According to PBEsol, ZnWO4·H2O (P-1) has a volume of the unit cell (Z = 2) of 209.9 Å³.